{"compound": "CaMg11Pd", "space_group": "P-1", "system": "neutral He interstitial, 26-atom cell", "method": "r²SCAN", "density of states within about 0.4 eV of the Fermi energy [states/eV per atom]": 0.438}
{"compound": "tetragonal WS3", "space_group": "P-421m", "method": "r²SCAN", "density of states within about 0.4 eV of the Fermi energy [states/eV per atom]": 0.492}
{"compound": "trigonal AgAu11Zn6Ga12", "space_group": "P31m", "method": "r²SCAN+SOC", "density of states within about 0.4 eV of the Fermi energy [states/eV per atom]": 0.339}
{"compound": "monoclinic CoPtRu6Si8", "space_group": "Pm", "method": "r²SCAN", "density of states within about 0.4 eV of the Fermi energy [states/eV per atom]": 0.474, "spin polarization near EF [%]": -9.77, "largest atomic spin magnetic moment [μ_B]": 0.747}
{"compound": "Hf2ZrSnSe8", "space_group": "P2/m", "system": "Sb substituting for Se (site 3 of 4), 1 in 16", "method": "rVV10", "remark": "doubtful: this method may have relaxed the cell to another structure than the given one", "density of states within about 0.4 eV of the Fermi energy [states/eV per atom]": 0.202}
{"compound": "monoclinic La4NiPt3Si4", "space_group": "C2", "system": "at p = 1 GPa", "method": "r²SCAN", "density of states within about 0.4 eV of the Fermi energy [states/eV per atom]": 0.634}
{"compound": "tetragonal PtFe6Ni7", "space_group": "P4/mmm", "system": "at p = 3 GPa", "method": "GGA-PBEsol", "remark": "doubtful: the average over energy may be far from the value at the Fermi level itself, and can even change the other way", "density of states within about 0.4 eV of the Fermi energy [states/eV per atom]": 0.930}
{"compound": "monoclinic Co2Pt3Mn4", "space_group": "C2/m", "method": "r²SCAN", "density of states within about 0.4 eV of the Fermi energy [states/eV per atom]": 0.766, "spin polarization near EF [%]": -7.81, "largest atomic spin magnetic moment [μ_B]": 3.651}
{"compound": "orthorhombic Fe3Ni3Zn2C2", "space_group": "Fmmm", "method": "WC", "density of states within about 0.4 eV of the Fermi energy [states/eV per atom]": 0.819, "spin polarization near EF [%]": -20.38, "largest atomic spin magnetic moment [μ_B]": 1.846}
{"compound": "tetragonal YMn2C2", "space_group": "I4/mmm", "system": "non-spin-polarized", "method": "DFT-LDA", "density of states within about 0.4 eV of the Fermi energy [states/eV per atom]": 0.882}
{"compound": "monoclinic ordered LaCuAs0.5P0.5", "space_group": "C2/m", "method": "GGA-PBEsol", "density of states within about 0.4 eV of the Fermi energy [states/eV per atom]": 0.614, "ΔE_mix vs. P63/mmc LaCuP and P63/mmc LaCuAs [meV/atom]": 1.530}
{"compound": "trigonal Si3CGe2", "space_group": "P3m1", "system": "neutral missing Ge atom (site 1 of 2), 24-site supercell", "method": "DFT-LDA", "density of states within about 0.4 eV of the Fermi energy [states/eV per atom]": 0.251}